C13H8I2O (space group Ccc2) | r²SCAN+rVV10 | energy above hull (E_hull) 224 meV atom⁻¹ | cohesion energy 5.19 eV atom⁻¹ | ρ 2.43 g/cm3 | formation energy per atom including spin-orbit coupling 0.008 eV atom⁻¹
KCuInCl6 (space group C2) | r²SCAN+rVV10 | energy above hull (E_hull) 24 meV atom⁻¹ | cohesion energy 3.15 eV atom⁻¹ | ρ 2.97 g/cm3
Rb3Mg2Br7 (space group Cmmm) | r²SCAN+rVV10 | energy above hull (E_hull) 28 meV atom⁻¹ | cohesion energy 3.22 eV atom⁻¹ | ρ 3.86 g/cm3
TlMnSbSe3 (space group P2_1/m) | r²SCAN+rVV10 | energy above hull (E_hull) 31 meV atom⁻¹ | cohesion energy 3.32 eV atom⁻¹ | ρ 5.98 g/cm3 | formation energy per atom including spin-orbit coupling -0.510 eV atom⁻¹